According to r²SCAN, CuGa3Sc3 (space group C2/m, No. 12) has a formation enthalpy of -0.62 eV atom⁻¹.